Calculated properties

Compound; Symmetry; Functional; Total spin moment per formula unit [μB]
Ba1 Fe1 Ir1 O6; No. 149; r2SCAN+U; 0.00